Simulation summary

| crystal | space group | theory | permittivity at 633 nm (ε1) | permittivity at 633 nm (ε2) |
|---|---|---|---|---|
| intermetallic U3Ni3Sn4 | No. 220 | r2SCAN | 2.2 | 18 |
| intermetallic Ni2PdZn8 | No. 65 | r2SCAN | -9.6 | 11 |
| Hf3Rh2Sn3 | P-62m | r2SCAN | -0.85 | 20 |
| La2Ni6GaSi | C2/m | r2SCAN | -9.4 | 19 |